DFT results

r2SCAN predicts that RaAg2O4 (#88) has a principal component of the electric field gradient at the silver site of 2.57 ×10²¹ V/m², a quadrupole asymmetry parameter for silver of 0.78, a principal component of the electric field gradient at the radium site of 9.93 ×10²¹ V/m², a quadrupole asymmetry parameter for radium of 0.00, a principal component of the electric field gradient at the oxygen site of -13.7 ×10²¹ V/m² and a quadrupole asymmetry parameter for oxygen of 0.81.
r2SCAN gives Y2CrAuC (#123) a principal component of the electric field gradient at the carbon site of -2.80 ×10²¹ V/m² and a quadrupole asymmetry parameter for carbon of 0.00.
r2SCAN predicts that La2Pd3Zn (Fmmm) has a principal component of the electric field gradient at the zinc site of 8.42 ×10²¹ V/m², a quadrupole asymmetry parameter for zinc of 0.15, a magnitude of e²qQ/h at the Zn site of 24.8 MHz and a highest pure quadrupole resonance frequency of zinc of 7.42 MHz.
r²SCAN+U gives Ra2YCr3O8 (#123) a principal component of the electric field gradient at the radium site of 18.1 ×10²¹ V/m², a quadrupole asymmetry parameter for radium of 0.00, a principal component of the electric field gradient at the yttrium site of -0.04 ×10²¹ V/m² and a quadrupole asymmetry parameter for yttrium of 0.00.
r²SCAN+U gives TlAgCu2F8 (#97) a principal component of the electric field gradient at the thallium site of 3.08 ×10²¹ V/m², a quadrupole asymmetry parameter for thallium of 0.00, a principal component of the electric field gradient at the silver site of 3.67 ×10²¹ V/m², a quadrupole asymmetry parameter for silver of 0.00, a principal component of the electric field gradient at the copper site of -16.7 ×10²¹ V/m² and a quadrupole asymmetry parameter for copper of 0.06.
r2SCAN predicts that Ba6Sn2Ge (#189) has a principal component of the electric field gradient at the tin site of 5.01 ×10²¹ V/m², a quadrupole asymmetry parameter for tin of 0.00, a principal component of the electric field gradient at the germanium site of -6.61 ×10²¹ V/m², a quadrupole asymmetry parameter for germanium of 0.00, a magnitude of e²qQ/h at the Ge site of 31.3 MHz and a highest pure quadrupole resonance frequency of germanium of 5.22 MHz.
r2SCAN gives Sc3IrAl3Si2 (P-62m) a principal component of the electric field gradient at the scandium site of 1.54 ×10²¹ V/m², a quadrupole asymmetry parameter for scandium of 0.85, a magnitude of e²qQ/h at the Sc site of 8.19 MHz, a highest pure quadrupole resonance frequency of scandium of 1.62 MHz, a principal component of the electric field gradient at the aluminum site of -2.50 ×10²¹ V/m² and a quadrupole asymmetry parameter for aluminum of 0.65.
r2SCAN predicts that Y3CrC3 (#63) has a principal component of the electric field gradient at the chromium site of 8.86 ×10²¹ V/m², a quadrupole asymmetry parameter for chromium of 0.83, a magnitude of e²qQ/h at the Cr site of 32.1 MHz and a highest pure quadrupole resonance frequency of chromium of 17.8 MHz.
r2SCAN predicts that SrNi2Al9 (#191) has a principal component of the electric field gradient at the strontium site of -0.94 ×10²¹ V/m², a quadrupole asymmetry parameter for strontium of 0.00, a magnitude of e²qQ/h at the Sr site of 6.90 MHz, a highest pure quadrupole resonance frequency of strontium of 1.15 MHz, a principal component of the electric field gradient at the nickel site of -1.96 ×10²¹ V/m² and a quadrupole asymmetry parameter for nickel of 0.00.
r²SCAN+U gives Ba4YMo3O12 (#71) a principal component of the electric field gradient at the barium site of -2.32 ×10²¹ V/m², a quadrupole asymmetry parameter for barium of 0.78, a magnitude of e²qQ/h at the Ba site of 13.3 MHz, a highest pure quadrupole resonance frequency of barium of 7.27 MHz, a principal component of the electric field gradient at the yttrium site of 2.71 ×10²¹ V/m² and a quadrupole asymmetry parameter for yttrium of 0.08.
r2SCAN gives VNiRuGe (#119) a principal component of the electric field gradient at the vanadium site of 0.83 ×10²¹ V/m², a quadrupole asymmetry parameter for vanadium of 0.00, a magnitude of e²qQ/h at the V site of 1.05 MHz, a highest pure quadrupole resonance frequency of vanadium of 0.224 MHz, a principal component of the electric field gradient at the nickel site of -0.89 ×10²¹ V/m² and a quadrupole asymmetry parameter for nickel of 0.00.
r2SCAN gives W2Ru6B (#225) a principal component of the electric field gradient at the tungsten site of 0.00 ×10²¹ V/m², a principal component of the electric field gradient at the ruthenium site of -4.50 ×10²¹ V/m², a quadrupole asymmetry parameter for ruthenium of 0.00, a magnitude of e²qQ/h at the Ru site of 50.1 MHz, a highest pure quadrupole resonance frequency of ruthenium of 15.0 MHz and a principal component of the electric field gradient at the boron site of 0.00 ×10²¹ V/m².